- ordered Ga0.25Al1.75O3 (space group R-3, No. 148): r2SCAN shifted to the HSE06 gap n_∞ 1.73, ε_∞ 3.00, RI at 589 nm 1.75, birefringence Δn at long wavelengths 0.012, birefringence (λ = 589 nm) 0.013, reciprocal dispersive power 86
- GaIn6Sn5 (space group Immm, No. 71): r²SCAN mean In Bader volume 25.9 Å^3, mean Ga Bader volume 22.1 Å^3, mean Sn Bader volume 28.6 Å^3
- ordered CuBSe0.5S1.5 (space group C2, No. 5), Va_Se defect: r2SCAN with HSE06 band edges zero-phonon line for hole capture in charge state -1 1.37 eV, Franck–Condon shift for hole capture at charge -1 0.20 eV, mean phonon energy of the q → q + 1 hole-capture transition with q = -1 48 meV, Huang–Rhys factor S (lower bound, hole capture, q = -1) 4.1, classical hole capture barrier (q = -1) 1.74 eV, PL peak position for radiative hole capture by the -1 charge state 1.17 eV
- Al2MnSSe3 (space group P1, No. 1): r²SCAN average Mn Bader charge 1.17 e, average Al Bader charge 2.26 e, average Se Bader charge -1.40 e, average S Bader charge -1.50 e
- C3NS3Sc8 (space group R-3m, No. 166): r²SCAN 3d orbital population per Sc atom (occupied states) 1.7, E_F-referenced center of mass of the occupied Sc 3d partial DOS -2.90 eV, 2p orbital population per C atom (occupied states) 3.5, E_F-referenced center of mass of the occupied C 2p partial DOS -2.32 eV, 2p orbital population per N atom (occupied states) 4.3, E_F-referenced center of mass of the occupied N 2p partial DOS -3.81 eV
- ScZr4Cu (space group P4/mmm), (110) surface, 6.7 Å film: r²SCAN density of states within about 0.2 eV of the Fermi energy 1.531 states/eV per atom
- Ca3Ga5 (space group Cmcm, No. 63): r2SCAN + spin-orbit coupling (remark: The undoped crystal's own electrons and holes change the coefficient by 10 μV/K or more up to 10²¹ per cm³ at 300 K, up to 10²¹ at 600 K and up to 10²¹ at 900 K, and the second set's often at heavier doping and lower temperature too. Those values hang on the overlap, and on giving electrons and holes the same relaxation time. r2SCAN can close a real gap. HSE06 gives these bands no gap) conductivity-to-relaxation-time ratio (undoped, a direction, 300 K) 310 ×10¹⁸ per Ω m s, conductivity-to-relaxation-time ratio (undoped, a direction, 600 K) 300 ×10¹⁸ per Ω m s, conductivity-to-relaxation-time ratio (undoped, a direction, 900 K) 300 ×10¹⁸ per Ω m s, intrinsic b-axis conductivity normalised by the relaxation time τ at 300 K 85 ×10¹⁸ per Ω m s, intrinsic b-axis conductivity normalised by the relaxation time τ at 600 K 86 ×10¹⁸ per Ω m s, intrinsic b-axis conductivity normalised by the relaxation time τ at 900 K 87 ×10¹⁸ per Ω m s
- BiGaIr2Nb2 (space group I-42d, No. 122): r²SCAN Nb-site V_zz -3.76 ×10²¹ V/m², EFG asymmetry parameter η at the Nb site 0.90, size of the Nb NMR quadrupolar coupling C_Q 29.1 MHz, highest-frequency Nb NQR line 4.51 MHz, Ga-site V_zz -0.89 ×10²¹ V/m², EFG asymmetry parameter η at the Ga site 0.00
- tetragonal pentamolybdenum trisilicide(100) surface: r²SCAN surface formation energy 2.55 J/m²
- CoIrZr2 (space group Amm2, No. 38): r²SCAN theoretical energy band gap 0.00 eV
- monoclinic ZrO2 (space group P21/c), Sc on Zr's site next to Si on Zr's site: HSE (remark: some electrons of Sc_Zr–Si_Zr(-2) may be the host's own) E_bind (energy released on pairing) for (Sc_Zr–Si_Zr)^2- from Sc_Zr^1- + Si_Zr^1- 0.14 eV
- Hf5Al (space group P-62m): GGA-PBEsol (remark: without LO-TO splitting) highest optical phonon frequency at Γ 263 cm⁻¹